formula	space group	functional	result
(116)-oriented Sn3InSc2 surface	I4_1/amd	DFT (r2SCAN)	surface energy 0.87 J m-2
Ba4SbOTe	Cmcm	r²SCAN+rVV10	number of 2p electrons per oxygen atom in filled states 5.3; mean energy of the filled oxygen 2p states measured from the Fermi level -4.33 eV; number of 5s electrons per tellurium atom in filled states 1.9; mean energy of the filled tellurium 5s states measured from the Fermi level -12.18 eV; number of 5p electrons per tellurium atom in filled states 5.3; mean energy of the filled tellurium 5p states measured from the Fermi level -3.92 eV